DFT results

| formula | space group | theory | result |
|---|---|---|---|
| Fe$_3$W(PO$_4$)$_6$ | R3 | r2SCAN+U | mean Bader basin volume (Fe) 7.2 Å³; mean Bader basin volume (W) 8.4 Å³; mean Bader basin volume (P) 2.8 Å³; mean Bader basin volume (O) 16.1 Å³ |
| lanthanum magnesium nickel germanide LaMgNiGe$_2$ | P4/nmm | r2SCAN meta-GGA | mean Bader basin volume (La) 22.2 Å³; mean Bader basin volume (Mg) 7.2 Å³; mean Bader basin volume (Ni) 14.7 Å³; mean Bader basin volume (Ge) 27.0 Å³ |
| magnesium nickel carbide Mg$_2$Ni$_6$C | Fm$\bar{3}$m | r2SCAN meta-GGA | mean Bader basin volume (Mg) 5.0 Å³; mean Bader basin volume (Ni) 13.5 Å³; mean Bader basin volume (C) 8.0 Å³ |
| C$_9$H$_{12}$ClN | P$\bar{1}$ | r2SCAN+rVV10 | mean Bader basin volume (C) 10.9 Å³; mean Bader basin volume (H) 6.1 Å³; mean Bader basin volume (N) 10.8 Å³; mean Bader basin volume (Cl) 33.6 Å³ |
| C$_{44}$H$_{28}$LiN$_4$ | P$\bar{1}$ | r2SCAN+rVV10 | mean Bader basin volume (Li) 3.4 Å³; mean Bader basin volume (C) 10.8 Å³; mean Bader basin volume (N) 15.2 Å³; mean Bader basin volume (H) 6.5 Å³ |
| NiPd3 | Pm-3m | r2SCAN meta-GGA | mean Bader basin volume (Ni) 11.1 Å³; mean Bader basin volume (Pd) 15.0 Å³ |
| Th8Al4H11 | P-42m | r2SCAN meta-GGA | mean Bader basin volume (Th) 24.6 Å³; mean Bader basin volume (Al) 25.8 Å³; mean Bader basin volume (H) 6.9 Å³ |
| intermetallic Hf$_3$NiPd$_2$Al$_3$ | P$\bar{6}$2m | r2SCAN meta-GGA | mean Bader basin volume (Hf) 14.2 Å³; mean Bader basin volume (Ni) 24.6 Å³; mean Bader basin volume (Pd) 25.6 Å³; mean Bader basin volume (Al) 10.5 Å³ |